1. WMoRuRh (P4/mmm, no. 123), superlattice, 4/4 stacking: DFT (r2SCAN) mass per unit volume 13.70 g/cc, average nearest-neighbor distance ⟨dNN⟩ 2.742 angstrom, unit-cell edge length a 2.750 angstrom, unit-cell parameter c 31.02 angstrom, average nearest-neighbor distance around Rh (CN = 12) 2.751 angstrom, average nearest-neighbor distance around Ru (CN = 12) 2.744 angstrom
2. Al–Ge–O glass (27.3 at.% Al, 10.6 at.% Ge and 62.1 at.% O): r2SCAN+rVV10 (remark: a learned potential made the glass) mass density ρm 3.647 g/cc, Young's modulus of elasticity 128.567 GPa, average cation coordination number 4.575, average bond distance 1.809 angstrom, ΔEf -2.735 eV/atom
3. La2CuSb4 (P-4m2): r2SCAN+rVV10 mass per unit volume 7.12 g/cc
4. Nb–Pb–Te–O glass (8.8 at.% Nb, 5.4 at.% Pb, 19.5 at.% Te and 66.3 at.% O): r2SCAN+rVV10 (remark: a learned potential made the glass) mass density ρm 5.713 g/cc, Young's modulus of elasticity 47.792 GPa, average cation coordination number 4.810, average bond distance 2.095 angstrom, ΔEf -1.679 eV/atom
5. Ni3Rh5 (Cmmm): DFT (r2SCAN) mass per unit volume 11.22 g/cc, decomposition energy ΔEd (compound minus competing phases) 37 meV per atom, cohesive energy per atom 5.11 eV/atom, DOS at the Fermi level 1.16 per eV per atom
6. HfTi2TaC3N (R3m, no. 160): DFT (r2SCAN) mass per unit volume 9.70 g/cc, decomposition energy ΔEd (compound minus competing phases) 33 meV per atom, cohesive energy per atom 7.61 eV/atom, DOS at the Fermi level 0.26 per eV per atom
7. RhIrB (Pnma, no. 62): DFT (r2SCAN) mass per unit volume 14.41 g/cc, decomposition energy ΔEd (compound minus competing phases) 14 meV per atom, cohesive energy per atom 6.53 eV/atom, DOS at the Fermi level 0.48 per eV per atom
8. ScTc (Pm-3m, no. 221): DFT (r2SCAN) mass per unit volume 7.02 g/cc, decomposition energy ΔEd (compound minus competing phases) 249 meV per atom, DOS at the Fermi level 1.33 per eV per atom